First-principles data

Cs2NaAlBi2 (Ibam)
functional: DFT (PBE)
volume of the conventional unit cell (24 atoms): 981.8 Å³
volume per atom: 40.91 Å³

La2Ni4SiGe3 (Amm2)
functional: DFT (PBEsol)
volume of the conventional unit cell: 332.5 Å³
number of formula units Z: 2

KAuO2 (Cmcm)
functional: r2SCAN meta-GGA
volume of the conventional unit cell: 305.0 Å³
number of formula units Z: 4
volume per atom: 19.06 Å³

KAg2NbS4 (I-42m)
functional: PET-OMAD-S (machine-learned potential)
remark: doubtful: it relaxed to a cell whose proportions differ from the given one's by over 8%
volume of the conventional unit cell (Z = 2): 382.4 Å³

MoAs (P63/mmc)
functional: MACE-MPA-0 (machine-learned potential)
volume of the conventional unit cell (Z = 4): 128.1 Å³

Y2RuO6 (C2)
functional: r2SCAN meta-GGA
volume of the conventional unit cell: 697.1 Å³
number of atoms in the cell: 54
volume per atom: 12.91 Å³

KCuPdS5 (P21/m)
functional: r2SCAN meta-GGA
volume of the conventional unit cell (Z = 2): 341.9 Å³
volume per atom: 21.37 Å³

1T-PtSe2
functional: DFT-LDA
volume of the conventional unit cell (3 atoms): 57.48 Å³
volume per atom: 19.16 Å³

bromellite (BeO)
functional: PET-OMAD-S (machine-learned potential)
volume of the conventional unit cell (Z = 2): 27.51 Å³

CdMg4S4Te (R3m)
functional: PET-OMAD-S+D3(BJ) (machine-learned potential)
volume of the conventional unit cell (hexagonal axes): 717.9 Å³
number of formula units Z: 3

HfZr2SiO8 (Cmm2)
functional: MACE-MPA-0 (machine-learned potential)
volume of the conventional unit cell: 281.0 Å³
number of atoms in the cell: 24

SnGeSi6 (Pm)
functional: HISS
volume of the conventional unit cell: 173.8 Å³
number of atoms in the cell: 8

K3Gd3O5NH (C2/m)
functional: r2SCAN meta-GGA
volume of the conventional unit cell (156 atoms): 2463 Å³

InBN2 (R3m)
functional: DFT (PBEsol)
volume of the conventional unit cell (hexagonal axes): 125.0 Å³
number of atoms in the cell: 12

FrInSe2 (R-3m)
functional: r2SCAN meta-GGA
volume of the conventional unit cell (hexagonal axes, Z = 3): 378.0 Å³

In3P2As (P3m1)
functional: DFT (PBE)
volume of the conventional unit cell (Z = 1): 164.8 Å³